NbFeNiRu [Pmmm, #47] was studied in DFT (r2SCAN), where its lightness in the CIE L*a*b* color space equals 84, its colour parameter a* equals 0.00, its yellowness (b*) equals 0.00 and its chroma (C*_ab) equals 1.
SrPdZn2Sn [Imm2, #44] was studied in DFT (r2SCAN), where its lightness in the CIE L*a*b* color space equals 84, its colour parameter a* equals -3, its yellowness (b*) equals 4 and its chroma (C*_ab) equals 5.
Within DFT (r2SCAN), Ca2SnSbN [P4/mmm, #123] is found to have a lightness in the CIE L*a*b* color space of 77, a colour parameter a* of -2, a yellowness (b*) of 5 and a chroma (C*_ab) of 5.
Li2IrPtCd2In2 [P-4m2, #115] was studied in DFT (r2SCAN), where its lightness in the CIE L*a*b* color space equals 78, its colour parameter a* equals 7, its yellowness (b*) equals 13 and its chroma (C*_ab) equals 15.
Hf3Rh2PdGaAl2 [Amm2] was studied in DFT (r2SCAN), where its lightness in the CIE L*a*b* color space equals 78, its colour parameter a* equals 1, its yellowness (b*) equals 0.00 and its chroma (C*_ab) equals 1.
Ca2Pt4ZnSb3 [P-4m2, #115] was studied in DFT (r2SCAN), where its lightness in the CIE L*a*b* color space equals 75, its colour parameter a* equals -1, its yellowness (b*) equals 7 and its chroma (C*_ab) equals 7.
FrHPo [Amm2, #38] was studied in r2SCAN+rVV10, where its lightness in the CIE L*a*b* color space equals 69, its colour parameter a* equals 0.00, its yellowness (b*) equals 7 and its chroma (C*_ab) equals 7.
Within r2SCAN+rVV10, Ba2Te3 [I41/amd] is found to have a lightness in the CIE L*a*b* color space of 39, a colour parameter a* of 20, a yellowness (b*) of -16 and a chroma (C*_ab) of 26.
Within DFT (r2SCAN), Ca3Pd4Al4 [I-43m, #217] is found to have a lightness in the CIE L*a*b* color space of 83, a colour parameter a* of -1, a yellowness (b*) of 11 and a chroma (C*_ab) of 11.
Within DFT (r2SCAN), Ca2RhAuN [P4/mmm, #123] is found to have a lightness in the CIE L*a*b* color space of 83, a colour parameter a* of -3, a yellowness (b*) of 5 and a chroma (C*_ab) of 6.
Ba4IrBr4 [C2/m] was studied in r2SCAN+rVV10, where its lightness in the CIE L*a*b* color space equals 52, its colour parameter a* equals 2, its yellowness (b*) equals -7 and its chroma (C*_ab) equals 8.
HfTa2Ir9 [P4/mmm, #123] was studied in DFT (r2SCAN), where its lightness in the CIE L*a*b* color space equals 78, its colour parameter a* equals -2, its yellowness (b*) equals -4 and its chroma (C*_ab) equals 5.
Within DFT (r2SCAN), CaGa [Pnma, #62] is found to have a lightness in the CIE L*a*b* color space of 75, a colour parameter a* of 3, a yellowness (b*) of 5 and a chroma (C*_ab) of 6.
Within DFT (r2SCAN), Zr2ZnAl [P4/mmm, #123] is found to have a lightness in the CIE L*a*b* color space of 75, a colour parameter a* of 2, a yellowness (b*) of 1 and a chroma (C*_ab) of 3.
Within DFT (r2SCAN), TiV3Fe4 [P4/mmm] is found to have a lightness in the CIE L*a*b* color space of 74, a colour parameter a* of 3, a yellowness (b*) of -4 and a chroma (C*_ab) of 5.
Sc4RuRh3 [Pmmm, #47] was studied in DFT (r2SCAN), where its lightness in the CIE L*a*b* color space equals 72, its colour parameter a* equals 9, its yellowness (b*) equals 12 and its chroma (C*_ab) equals 15.
Sc2CoRh [P4/mmm, #123] was studied in DFT (r2SCAN), where its lightness in the CIE L*a*b* color space equals 73, its colour parameter a* equals 3, its yellowness (b*) equals 2 and its chroma (C*_ab) equals 3.
La8Al2Sn [Immm, #71] was studied in DFT (r2SCAN), where its lightness in the CIE L*a*b* color space equals 83, its colour parameter a* equals 1, its yellowness (b*) equals 2 and its chroma (C*_ab) equals 2.
Y3Mg3Pd2Al [P-62m, #189] was studied in DFT (r2SCAN), where its lightness in the CIE L*a*b* color space equals 83, its colour parameter a* equals -4, its yellowness (b*) equals 7 and its chroma (C*_ab) equals 8.
TaCu2Zn3 [P4/mmm, #123] was studied in DFT (r2SCAN), where its lightness in the CIE L*a*b* color space equals 76, its colour parameter a* equals 1, its yellowness (b*) equals 4 and its chroma (C*_ab) equals 4.
Zr2NiAu3Al2 [P3m1, #156] was studied in DFT (r2SCAN), where its lightness in the CIE L*a*b* color space equals 75, its colour parameter a* equals -2, its yellowness (b*) equals -2 and its chroma (C*_ab) equals 2.
Within DFT (r2SCAN), La2Pt3AuGa4 [P-4m2, #115] is found to have a lightness in the CIE L*a*b* color space of 79, a colour parameter a* of 4, a yellowness (b*) of 5 and a chroma (C*_ab) of 6.
Within DFT (r2SCAN), Sc7Sn3N2 [I4/mmm, #139] is found to have a lightness in the CIE L*a*b* color space of 72, a colour parameter a* of 1, a yellowness (b*) of 4 and a chroma (C*_ab) of 4.
RhIn5 [I4/mcm] was studied in DFT (r2SCAN), where its lightness in the CIE L*a*b* color space equals 84, its colour parameter a* equals 0.00, its yellowness (b*) equals 3 and its chroma (C*_ab) equals 3.
Within DFT (r2SCAN), ordered MnSb0.5As0.5 [P-6m2, #187] is found to have a lightness in the CIE L*a*b* color space of 77, a colour parameter a* of 4, a yellowness (b*) of 5 and a chroma (C*_ab) of 7.
Within DFT (r2SCAN), La2Cu4InSn3 [P-4m2, #115] is found to have a lightness in the CIE L*a*b* color space of 77, a colour parameter a* of 0.00, a yellowness (b*) of 3 and a chroma (C*_ab) of 3.
Hf2NiAu3 [P4mm, #99] was studied in DFT (r2SCAN), where its lightness in the CIE L*a*b* color space equals 74, its colour parameter a* equals -1, its yellowness (b*) equals -4 and its chroma (C*_ab) equals 5.
Within DFT (r2SCAN), Ag5Au [P4/mmm, #123] is found to have a lightness in the CIE L*a*b* color space of 98, a colour parameter a* of -4, a yellowness (b*) of 11 and a chroma (C*_ab) of 12.
Nb4AuC2 [Cmcm, #63] was studied in DFT (r2SCAN), where its lightness in the CIE L*a*b* color space equals 77, its colour parameter a* equals 2, its yellowness (b*) equals 4 and its chroma (C*_ab) equals 4.
Sr2PdZn2P3 [P63/mmc, #194] was studied in DFT (r2SCAN), where its lightness in the CIE L*a*b* color space equals 62, its colour parameter a* equals 4, its yellowness (b*) equals -4 and its chroma (C*_ab) equals 6.
Within DFT (r2SCAN), Zr4NS [I41md] is found to have a lightness in the CIE L*a*b* color space of 77, a colour parameter a* of -1, a yellowness (b*) of 2 and a chroma (C*_ab) of 2.
Within DFT (r2SCAN), Sr2Ir [Fm-3m] is found to have a lightness in the CIE L*a*b* color space of 66, a colour parameter a* of 19, a yellowness (b*) of -5 and a chroma (C*_ab) of 19.